(H3O)NO3 (space group R3); r²SCAN+rVV10; conventional cell volume (hexagonal axes): 210.2 Å³; number of formula units Z: 3
WMo3S3Se5 (space group Pm); vdW-DF; conventional cell volume: 262.9 Å³; number of formula units Z: 1
Rb2FeCl2F2 (space group C2/m); r²SCAN+U; conventional cell volume: 321.9 Å³; number of atoms in the cell: 14
IrCu (space group C2/m); PET-OMAD-S (machine-learned potential); conventional cell volume: 155.0 Å³; number of atoms in the cell: 12